DFT results

MgZnTe₂ (space group P3m1, #156) by PET-OMAD-S+D3(BJ) (machine-learned potential) => unit cell volume 117.7 Å³, number of atoms in the cell 4, volume per atom 29.43 Å³
sodium yttrium tetrafluoride (NaYF₄) (space group R3̄m, #166) by PBEsol => unit cell volume (hexagonal axes) 247.3 Å³, number of formula units Z 3
Ti₃B₂ (space group P4/mbm, #127) by PET-OMat-S (machine-learned potential) => unit cell volume (10 atoms) 118.0 Å³
AgCuIn₂Te₄ (space group I4̄2m, #121) by r2SCAN => unit cell volume (Z = 2) 513.4 Å³
Ba₃Sr₃ZnIn₂ (space group P6̄2m, #189) by r2SCAN => unit cell volume (Z = 1) 379.8 Å³
Rb4LiCl5 (space group P4/m) by r2SCAN+rVV10 => unit cell volume 281.6 Å³, number of formula units Z 1
zinc orthosilicate (Zn₂SiO₄) (space group Cmc2₁, #36) by r2SCAN+D4 => unit cell volume 248.3 Å³, number of formula units Z 4, volume per atom 8.866 Å³
CdMnSSe (space group Cm, #8) by PBEsol => unit cell volume 193.1 Å³, number of atoms in the cell 8
CaMn3V4O12 (space group Im-3) by MACE-MPA-0 (machine-learned potential) => unit cell volume 427.6 Å³, number of atoms in the cell 40
Pb₅S₃Te₂ (space group I4/mmm, #139) by PET-MAD-S 1.6 (machine-learned potential) => unit cell volume (20 atoms) 603.6 Å³
Ti₃AlO₆ (space group R3, #146) by MACE-MPA-0 (machine-learned potential) => unit cell volume (hexagonal axes, Z = 3) 304.7 Å³
Y₂ZrN₂S₂ (space group P6̄m2, #187) by PBE => unit cell volume 132.3 Å³, number of atoms in the cell 7, volume per atom 18.90 Å³
PbTe₃S (space group Cm, #8) by rev-vdW-DF2 => unit cell volume (20 atoms) 633.7 Å³
AgBi₂TaO₄(TeO₃)₂ (space group P1̄, #2) by HSE06 => unit cell volume 237.9 Å³, number of formula units Z 1
CoAg₃ (space group Cmmm, #65) by EAM (force field) => unit cell volume (Z = 2) 127.9 Å³
NaTl3Te4 (space group I422) by HSE06 => unit cell volume 530.7 Å³, number of formula units Z 2, volume per atom 33.17 Å³
YAl₃N₄ (space group R3m, #160) by PBEsol => unit cell volume (hexagonal axes) 290.8 Å³, number of atoms in the cell 24, volume per atom 12.12 Å³
barium zirconium selenide (BaZrSe₃) (space group I4/mcm, #140) by HSE06 => unit cell volume (Z = 4) 563.1 Å³, volume per atom 28.15 Å³
wurtzite zinc monoselenide by r2SCAN => unit cell volume 91.03 Å³, number of formula units Z 2
Au₂InZn₃ (space group P4̄m2, #115) by MACE-MPA-0 (machine-learned potential) => unit cell volume 123.0 Å³, number of formula units Z 1, volume per atom 20.50 Å³
K4CuIn5Se10 (space group C2) by r2SCAN+rVV10 => unit cell volume (80 atoms) 2231 Å³
Li₄SiGeS₆ (space group Cm, #8) by PBEsol => unit cell volume 465.1 Å³, number of formula units Z 2, volume per atom 19.38 Å³
Cd3MgS3Se (space group Amm2) by PBEsol => unit cell volume 401.5 Å³, number of formula units Z 2
W₄NiIr₃ (space group Amm2, #38) by r2SCAN => unit cell volume (Z = 2) 231.5 Å³
Cu₅Al (space group P2/m, #10) by PBE => unit cell volume (6 atoms) 74.02 Å³, volume per atom 12.34 Å³
BaTeS₃ (space group Pnma, #62) by r2SCAN => unit cell volume 582.0 Å³, number of formula units Z 4
CsGdHgSe₃ (space group Cmcm, #63) by r2SCAN => unit cell volume (Z = 4) 776.9 Å³
Mn₂Ni₄ZnGe (space group C2/m, #12) by PBEsol => unit cell volume (Z = 2) 184.6 Å³, volume per atom 11.54 Å³
RhCo₃Ni₂ (space group P3m1, #156) by r2SCAN => unit cell volume (Z = 1) 68.05 Å³, volume per atom 11.34 Å³
PdTeSe₄ (space group P2/m, #10) by r2SCAN => unit cell volume (6 atoms) 144.3 Å³
MnSiAl2 (space group I4/mmm) by PBEsol => unit cell volume 106.6 Å³, number of atoms in the cell 8, volume per atom 13.33 Å³
WMoRu₄Ir₂ (space group Amm2, #38) by PBEsol => unit cell volume (16 atoms) 223.0 Å³